DFT results

We ran r²SCAN on La5Y3O12 [I2_12_12_1] and found that its E above hull is 28 meV/atom, its cohesive energy (E_coh) is 7.03 eV per atom and its D_calc is 5.61 g cm⁻³. We ran r²SCAN on the (10-11) surface of DyCd2 [P6/mmm] and found that its work function φ is 3.7 eV.